{"compound": "AgScS2", "space_group": "#5", "method": "PET-OMAD-S (machine-learned potential)", "unit cell volume (Z = 2) [Å³]": 151.4}
{"compound": "AgH7C5O2", "space_group": "P21/c", "method": "r2SCAN+rVV10", "unit cell volume (60 atoms) [Å³]": 521.4, "volume per atom [Å³]": 8.690}
{"compound": "Ag2IrCl6", "space_group": "R-3", "method": "DFT (LDA)", "unit cell volume (hexagonal axes) [Å³]": 550.0, "number of atoms in the cell": 27}
{"compound": "orthorhombic ZrSrO3", "space_group": "#62", "method": "DFT-PBEsol", "unit cell volume [Å³]": 273.4, "number of atoms in the cell": 20}
{"compound": "SnAg5Pd6", "space_group": "#10", "method": "DFT-r2SCAN", "unit cell volume [Å³]": 195.2, "number of atoms in the cell": 12}
{"compound": "orthorhombic SiSe2", "method": "r2SCAN+rVV10", "unit cell volume [Å³]": 335.8, "number of formula units Z": 4}
{"compound": "Sn2Pb2SeSTe2", "space_group": "#6", "method": "PET-OMAD-S (machine-learned potential)", "unit cell volume [Å³]": 232.3, "number of formula units Z": 1}
{"compound": "ZnGeAs2", "space_group": "R3m", "method": "PET-OMAD-S (machine-learned potential)", "unit cell volume (hexagonal axes, Z = 3) [Å³]": 271.5, "volume per atom [Å³]": 22.62}
{"compound": "Sr2PbTiO6", "space_group": "P21/c", "method": "DFT-r2SCAN", "unit cell volume [Å³]": 265.2, "number of atoms in the cell": 20, "volume per atom [Å³]": 13.26}
{"compound": "SnRh2Sc3", "space_group": "#123", "method": "SevenNet-0 (machine-learned potential)", "unit cell volume [Å³]": 113.5, "number of formula units Z": 1, "volume per atom [Å³]": 18.92}
{"compound": "HfTi2O5", "space_group": "#8", "method": "GFN1-xTB (tight binding)", "unit cell volume (32 atoms) [Å³]": 343.5}
{"compound": "In3Co2", "space_group": "#164", "method": "PET-OMat-S (machine-learned potential)", "unit cell volume [Å³]": 89.69, "number of formula units Z": 1, "volume per atom [Å³]": 17.94}
{"compound": "GaInAg2Te2Se2", "space_group": "#5", "method": "DFT-r2SCAN", "unit cell volume (16 atoms) [Å³]": 469.1, "volume per atom [Å³]": 29.32}
{"compound": "MnTi4", "space_group": "#87", "method": "DFT-r2SCAN", "unit cell volume (Z = 2) [Å³]": 155.9, "volume per atom [Å³]": 15.59}
{"compound": "zinc blende ZnO", "method": "DFT-r2SCAN", "unit cell volume (Z = 4) [Å³]": 94.37}
{"compound": "Ga2CuIr2FeTi2", "space_group": "#115", "method": "MACE-MPA-0 (machine-learned potential)", "unit cell volume [Å³]": 110.8, "number of atoms in the cell": 8, "volume per atom [Å³]": 13.85}
{"compound": "NiFe3La2", "space_group": "#166", "method": "DFT-r2SCAN", "unit cell volume (hexagonal axes) [Å³]": 320.2, "number of formula units Z": 3, "volume per atom [Å³]": 17.79}
{"compound": "CrHgO4", "space_group": "#63", "method": "r2SCAN+U", "unit cell volume (24 atoms) [Å³]": 359.8, "volume per atom [Å³]": 14.99}
{"compound": "MoIn2O6", "space_group": "#60", "method": "DFT-r2SCAN", "unit cell volume (Z = 4) [Å³]": 435.2}
{"compound": "LiZr2Mo", "space_group": "P4/mmm", "method": "DFT-PBEsol", "remark": "doubtful: it relaxed to a cell whose proportions differ from the given one's by over 8%", "unit cell volume (Z = 1) [Å³]": 74.89}
{"compound": "CoNb15", "space_group": "#65", "method": "PET-MAD-S 1.6 (machine-learned potential)", "unit cell volume (32 atoms) [Å³]": 564.1}
{"compound": "Cd2CuV", "space_group": "#123", "method": "N12", "remark": "not the ground state", "unit cell volume [Å³]": 67.07, "number of formula units Z": 1, "volume per atom [Å³]": 16.77}
{"compound": "Ge3HfTi2O9", "space_group": "#123", "method": "DFT-PBE", "unit cell volume [Å³]": 186.8, "number of atoms in the cell": 15}
{"compound": "Mn9Be5Si13", "space_group": "I4mm", "method": "DFT-r2SCAN", "unit cell volume (Z = 2) [Å³]": 563.8}
{"compound": "Cs5F4I", "space_group": "#12", "method": "DFT-PBEsol", "unit cell volume [Å³]": 664.2, "number of formula units Z": 2}
{"compound": "TaSbO5", "space_group": "#9", "method": "DFT-r2SCAN", "unit cell volume (28 atoms) [Å³]": 329.8}
{"compound": "V8Ti3HfN4", "space_group": "#107", "method": "DFT-r2SCAN", "unit cell volume (32 atoms) [Å³]": 383.2, "volume per atom [Å³]": 11.97}
{"compound": "cubic CdCsCl3", "method": "MACE-MPA-0 (machine-learned potential)", "unit cell volume [Å³]": 152.6, "number of atoms in the cell": 5}
{"compound": "Ti12Tl5C8", "space_group": "P-6m2", "method": "DFT-r2SCAN", "unit cell volume (25 atoms) [Å³]": 351.0}
{"compound": "CoAc2PbO6", "space_group": "#14", "method": "r2SCAN+U", "unit cell volume (20 atoms) [Å³]": 288.8}
{"compound": "Rh2ZrSi2", "space_group": "#139", "method": "DFT-r2SCAN", "unit cell volume [Å³]": 152.2, "number of atoms in the cell": 10}
{"compound": "PdW3B3", "space_group": "#63", "method": "DFT-r2SCAN", "unit cell volume (Z = 4) [Å³]": 309.1, "volume per atom [Å³]": 11.04}